According to r2SCAN, orthorhombic arsenic pentoxide has a calculated density of 4.45 g/cc, a decomposition energy ΔE_d (compound minus competing phases) of -141 meV per atom and a cohesion energy of 4.01 eV/atom. Measurements on it find a cohesive energy of 4.32 eV per atom. Measurements on As2O5 (amorphous) find a density of 4.32 g/cm³ (298 K).

According to r2SCAN+rVV10, orthorhombic VPt2Sb3 in Imm2, orthorhombic has a calculated density of 10.58 g/cc, a cohesion energy of 4.71 eV/atom and a density of states at the Fermi level of 0.37 per eV per atom.

According to r2SCAN+rVV10, tetragonal Nb2SiO7 in P42/mcm, tetragonal has a calculated density of 2.77 g/cc, a decomposition energy ΔE_d (compound minus competing phases) of 90 meV per atom and a cohesion energy of 6.71 eV/atom.

According to r2SCAN, orthorhombic Cs7Rb2AuO in Cmcm, orthorhombic has a calculated density of 2.52 g/cc, a decomposition energy ΔE_d (compound minus competing phases) of 47 meV per atom, a cohesion energy of 1.49 eV/atom and a density of states at the Fermi level of 0.70 per eV per atom.

According to r2SCAN+rVV10, amorphous Ge32As29Se39 (remark: a learned potential made the glass) has a mass density (ρ) of 4.68 g/cc.

At the r2SCAN level, Li6InN3 in P63/m shows a calculated density of 2.88 g/cc and a cohesion energy of 2.85 eV/atom.

At the r2SCAN level, trigonal HgBeZnTe3 in P3m1, trigonal shows a calculated density of 6.332 g/cc, an average nearest-neighbor distance of 2.584 angstrom, a unit-cell edge length a of 4.316 angstrom, a c of 10.69 angstrom and an average distance from the Hg site to its 4 nearest neighbors of 2.781 angstrom.

According to r2SCAN, monoclinic titanium aluminide (TiAl) in C2/m, monoclinic has a calculated density of 3.86 g/cc, a cohesion energy of 4.55 eV/atom and a density of states at the Fermi level of 0.633 per eV per atom. As measured, TiAl (L1_0, P4/mmm) has a cohesive energy of 4.51 eV per atom. As measured, TiAl (P4/mmm) has a density of 3.9 g/cm³.